DFT results

r²SCAN predicts that Ba4Pb3BiO12 in P2/m has a net transport spin polarization along the majority-spin direction of 0.00 %, a lowest plasma frequency ω_p along any direction of 1.50 eV, a ħω_p (largest principal component) of 2.86 eV, a resistivity–mean free path product of 70.6 10⁻¹⁶ Ω m², a best-axis ρλ product of 52.9 10⁻¹⁶ Ω m² and a resistivity times electron mean free path along the axis where the product is largest of 171.6 10⁻¹⁶ Ω m².
r²SCAN predicts that ScHfN2 in R-3m has a net transport spin polarization along the majority-spin direction of 0.00 %, a lowest plasma frequency ω_p along any direction of 6.51 eV, a ħω_p (largest principal component) of 6.86 eV, a resistivity–mean free path product of 10.8 10⁻¹⁶ Ω m², a best-axis ρλ product of 10.2 10⁻¹⁶ Ω m² and a resistivity times electron mean free path along the axis where the product is largest of 11.2 10⁻¹⁶ Ω m².
r²SCAN predicts that HfTi3N4 in Cmmm has a net transport spin polarization along the majority-spin direction of 0.00 %, a lowest plasma frequency ω_p along any direction of 6.61 eV, a ħω_p (largest principal component) of 6.95 eV, a resistivity–mean free path product of 7.3 10⁻¹⁶ Ω m², a best-axis ρλ product of 7.1 10⁻¹⁶ Ω m² and a resistivity times electron mean free path along the axis where the product is largest of 7.6 10⁻¹⁶ Ω m².